[r2SCAN] monoclinic V2Mg2CuO8 [#14]: volume per atom = 11 Å³/atom
[r2SCAN] trigonal Ru3Nb2Li [#164]: volume per atom = 15 Å³/atom